crystal & symmetry & case & method & result & experimental value \\
\hline
zinc blende cadmium sulfide & - & (001) plane strained biaxially by +1.2% & DFT-PBEsol & minimum optical phonon frequency ω_min at the Γ point (imaginary modes negative) 227.9 cm⁻¹; Tr(κL)/3 at 300 K 16.32 W/(m·K); in-plane (⊥ c) lattice thermal conductivity at 300 K 16.63 W/(m·K); c-axis κ_lat at 300 K 15.69 W/(m·K); orientation-averaged phonon thermal conductivity at 300 K for isotopically pure material 17.23 W/(m·K) & unstrained CdS (P63mc): thermal conductivity 0.2 W/(cm K) (300 K); unstrained CdS (greenockite, P63mc): thermal conductivity 14 W/(m K) (in the basal plane); unstrained CdS (wurtzite, P63mc): thermal conductivity 0.2 W/(cm K) (along c) \\
AlScNAs & P3m1 & - & MACE-MPA-0 (machine-learned potential) & minimum optical phonon frequency ω_min at the Γ point (imaginary modes negative) 119.7 cm⁻¹ & - \\
gallium arsenide & - & (111) plane strained biaxially by -1.5% & DFT-PBEsol & minimum optical phonon frequency ω_min at the Γ point (imaginary modes negative) 271.8 cm⁻¹; Tr(κL)/3 at 300 K 37.86 W/(m·K); in-plane (⊥ c) lattice thermal conductivity at 300 K 37.71 W/(m·K); c-axis κ_lat at 300 K 38.14 W/(m·K); orientation-averaged phonon thermal conductivity at 300 K for isotopically pure material 38.75 W/(m·K) & unstrained GaAs (F-43m): thermal conductivity 0.44 W/(cm K), thermal conductivity 46 W/(m K) (typical value); unstrained GaAs (zincblende, F-43m): thermal conductivity 0.45 W/(cm K), or 45 W/(m K) \\
NbTiN2 & P4/nmm & - & PET-MAD-S 1.6 (machine-learned potential) & minimum optical phonon frequency ω_min at the Γ point (imaginary modes negative) 104.2 cm⁻¹ & - \\
ScInN2 & P3m1 & - & rev-vdW-DF2 & minimum optical phonon frequency ω_min at the Γ point (imaginary modes negative) 117.2 cm⁻¹ & - \\
cubic perovskite cesium calcium chloride & Pm-3m & - & DFT-PBEsol & minimum optical phonon frequency ω_min at the Γ point (imaginary modes negative) 42.45 cm⁻¹ & - \\
TiZrHf2N4 & I-4m2 & - & DFT-PBEsol & minimum optical phonon frequency ω_min at the Γ point (imaginary modes negative) 127.3 cm⁻¹; phonon-limited basal-plane resistivity at 300 K 17.26 μΩ·cm; phonon-limited electrical resistivity ρc at 300 K 22.15 μΩ·cm; electron-phonon coupling strength λ 0.824; mean free path of electrons at 300 K 4.026 nm & - \\
ordered Cd0.5Hg0.5S & P3m1 & - & DFT-PBEsol & minimum optical phonon frequency ω_min at the Γ point (imaginary modes negative) 30.48 cm⁻¹ & - \\
Cs2TeI6 & Fm-3m & at 1.5 GPa & DFT (r2SCAN) & minimum optical phonon frequency ω_min at the Γ point (imaginary modes negative) 17.93 cm⁻¹ & - \\
zinc-blende InP & F-43m & -1% uniaxial strain along [111] & GFN1-xTB (tight binding) & minimum optical phonon frequency ω_min at the Γ point (imaginary modes negative) 334.4 cm⁻¹ & - \\
CuRuMo2 & P4mm & - & DFT-PBEsol & minimum optical phonon frequency ω_min at the Γ point (imaginary modes negative) 91.24 cm⁻¹ & - \\
Cu3AuO2 & R-3m & - & MACE-MPA-0 (machine-learned potential) & minimum optical phonon frequency ω_min at the Γ point (imaginary modes negative) 48.30 cm⁻¹ & - \\